Ca2HgS4Zn in R3m was studied in r²SCAN+D4, where its volume per atom equals 26 A^3/atom. C16H13Cl2P in P-1 was studied in r²SCAN+rVV10 shifted to the HSE06 gap, where its energy at which direct absorption first reaches 10 per micrometre equals 3.33 eV, its α_dir(589 nm) equals 0.00 per μm and its maximum theoretical PV efficiency for a 0.5-micrometer-thick absorber (direct absorption only) equals 4.7 %.